Simulation summary

compound & theory & spin moment of manganese [Bohr magnetons] & observed \\
\hline
cubic thallium manganese chloride & HSEsol & 4.41 & TlMnCl3 (phase not stated): ordered moment 4.7 μB (for Mn, 77 K) \\